DFT results

Q: What does r2SCAN meta-GGA give for Co₃GaHf₂ (No. 194)?
A: The Re εr at 633 nm wavelength is 0.60 and the ε2 at 633 nm is 24.

Q: What does r2SCAN meta-GGA give for Ag₂Ga₆Mg (No. 14)?
A: The worst-axis resistivity scaling figure of merit ρ0 × λ is 19.4 ×10⁻¹⁶ Ω m².

Q: What does r2SCAN meta-GGA give for GeLaNiSi₂ (No. 107)?
A: The avg. Bader charge (La) is 1.51 e, the avg. Bader charge (Ni) is -0.70 e, the avg. Bader charge (Ge) is -0.62 e and the avg. Bader charge (Si) is -0.10 e.

Task: estimate the r2SCAN with HSE06 band edges result for Tm on Y's site in orthorhombic YF3 (Pnma) (in the growth that favours it most).
Answer: ΔHf (EF = E_VBM + Eg/2) 0.15 eV

Q: What does r2SCAN+rVV10 give for 2H-vanadium disulfide?
A: The net magnetic moment μ is 0.32 μ_B/atom.

Q: What does r2SCANh give for Ag₃P₁₁ (No. 8) (ε_biax = +2% in the (100) plane, all other strains zero)?
A: The energy at which optical absorption first reaches 10 per micrometre is 2.420 eV, the reflectivity at 589 nm is 33.32 %, the real part of the complex refractive index at 589 nm is 3.728, the extinction coefficient at 589 nm is 0.100, the real part of the complex refractive index at 193 nm is 1.945 and the extinction coefficient at 193 nm is 2.220.

Task: estimate the rVV10 result for ZrTiSe2Te2 (P3m1) (+1% uniaxial strain along [11-20], other dimensions held).
Answer: lowest optical phonon frequency at Γ (imaginary shown as negative) 23.11 cm-1

Task: estimate the r2SCAN+rVV10 result for In₁₈Ge₃₀Te₅₂ glass (remark: a learned potential made the glass).
Answer: specific heat capacity in the harmonic approximation at 100 K 0.184 J/g·K, specific heat capacity in the harmonic approximation at 150 K 0.206 J/g·K, specific heat capacity in the harmonic approximation at 200 K 0.216 J/g·K, specific heat capacity in the harmonic approximation at 250 K 0.220 J/g·K, specific heat capacity in the harmonic approximation at room temperature 0.223 J/g·K and specific heat capacity in the harmonic approximation at 400 K 0.226 J/g·K

Task: estimate the PET-MAD-S 1.6 (machine-learned potential) result for Al₂As₂InP (No. 119) (-2% strain applied along the [110] axis).
Answer: total energy per atom referenced to zero strain 1.986 meV per atom and stress along the uniaxial loading direction (positive for tension) -1.296 GPa

Task: estimate the r2SCAN+rVV10 shifted to the HSE06 gap result for Ag₂GeSiTe₄ (No. 42).
Answer: refractive index na at 589 nm 3.25, refractive index along the b axis at 589 nm 2.04 and index of refraction for c-polarized light (589 nm) 3.53

Q: What does HSE06 hybrid DFT give for antisite Ge on the Sb sublattice in Ga₄GeSb₂Te (No. 121)?
A: The transition level ε(1-/0) measured from the VBM is 0.01 eV and the transition level ε(1-/0) measured down from the CBM is 0.90 eV.

Q: What does r2SCAN+rVV10 give for Al incorporated on the Si sublattice (next to 6 Ni and 2 Si) in GeNi₄Si₃ (No. 36) (8.33% Al substitution)?
A: The N(E) within ~0.4 eV of EF is 0.260 states/eV per atom.

Q: What does r2SCAN meta-GGA give for Al₆AuCa (No. 123)?
A: The ε″ (interband, 3 eV) is 26 and the ε″ (interband, 5 eV) is 4.1.

Q: What does r2SCAN+U+rVV10 give for I₆Mn₂Pb (No. 12)?
A: The me* is 0.86 m_0.

Q: What does r2SCAN meta-GGA give for Au₂BaMgSn (No. 119)?
A: The Re εr at 633 nm wavelength is -7.3 and the ε2 at 633 nm is 19.

Q: What does r2SCAN meta-GGA give for C₂In₃Y₇ (No. 65)?
A: The worst-axis resistivity scaling figure of merit ρ0 × λ is 50.8 ×10⁻¹⁶ Ω m².

Q: What does r2SCAN meta-GGA give for orthorhombic distrontium silicide (No. 62)?
A: The energy spacing of the two uppermost valence bands is 0.00 eV.

Q: What does r2SCAN meta-GGA give for HfSnTi (No. 194)?
A: The ε″ (interband, 3 eV) is 12 and the ε″ (interband, 5 eV) is 11.

Q: What does HSE06 hybrid DFT give for Ba incorporated on the Hf site in Hf₁₆.₆₇Si₁₆.₆₇O₆₆.₆₇ glass (arithmetic mean over sites) (remark: this method failed its lab check; a learned potential made the glass)?
A: The transition level ε(1-/0) measured from the VBM is 2.23 eV, the transition level ε(1-/0) measured down from the CBM is 3.71 eV, the transition level ε(2-/1-) measured from the VBM is 1.56 eV, the transition level ε(2-/1-) measured down from the CBM is 4.38 eV, the transition level ε(2-/0) measured from the VBM is 1.89 eV and the transition level ε(2-/0) measured down from the CBM is 4.05 eV.

Task: estimate the r2SCAN meta-GGA result for IrNiScSi₂ (No. 119).
Answer: calculated energy gap including spin-orbit interaction 0.00 eV

Task: estimate the r2SCAN meta-GGA result for F₉PdTl₃Zn₂ (No. 164).
Answer: Pd 4d electron count per atom (filled states) 8.3, Pd 4d-band center vs. VBM (occupied states) -1.78 eV, F 2p electron count per atom (filled states) 5.7 and F 2p-band center vs. VBM (occupied states) -3.54 eV

Q: What does r2SCAN meta-GGA give for the Cl-N pair (Cl_S–N_S) in 2H-tungsten disulfide?
A: The lowest energy found relative to the nearest-neighbour configuration for defects 4.44 Å apart in charge state 0 is 0.28 eV and the lowest energy found relative to the nearest-neighbour configuration for defects 4.74 Å apart in charge state 0 is 0.56 eV.

Task: estimate the r2SCAN+rVV10 with HSE06 band edges result for cubic PbS(111) covered by cubic Rb₂SnCl₆(111).
Answer: hole barrier from Rb₂SnCl₆ into PbS -3.64 eV

Q: What does r2SCAN meta-GGA give for monoclinic thallium gallium diselenide?
A: The ρ_calc is 6.27 g/cm^3, the energy above the lowest-energy combination of other phases is -85 meV per atom and the energy of cohesion is 3.19 eV per atom.
Experimentally, TlGaSe2 (C2/c) has a density of 6.4 g/cm³.